Computed values

Compound  Space group  Theory  Energy of formation [eV per atom]
TiNbCAs  P4/mmm  PBE  -0.2